InScCO in No. 186 by GGA-PBEsol -> volume of the unit cell 109.0 Å³, number of atoms in the cell 8
γ-VLi3O4 by PET-OMAD-S+D3(BJ) (machine-learned potential) -> volume of the conventional unit cell 329.6 Å³, number of atoms in the cell 32
Pb3SrGeSe5 in No. 160 by r2SCAN+rVV10 -> conventional cell volume (hexagonal axes) 837.3 Å³, number of formula units Z 3
GaAlAs2 in Cm by r²SCAN -> cell volume (8 atoms) 182.5 Å³
LuBaRbF6 in No. 149 by r²SCAN -> unit cell volume (Z = 1) 185.2 Å³
rock-salt ZnO by HSE06+D3(BJ) -> unit cell volume 76.01 Å³, number of formula units Z 4
AgMg4Ca in No. 51 by r²SCAN -> conventional cell volume (Z = 2) 293.9 Å³
antifluorite Mg2Ge in No. 225 by PET-OMat-S (machine-learned potential) -> volume of the conventional unit cell 263.5 Å³, number of atoms in the cell 12, volume per atom 21.96 Å³